Simulation summary

hybrid DFT (HSE06) run on TaTiSi4 (tantalum titanium silicide) in P2/c finished: cell volume = 169.6 Å³, number of formula units Z = 2
DFT (PBEsol) run on PbZnSSe in Pmm2 finished: conventional cell volume = 99.73 Å³, number of atoms in the cell = 4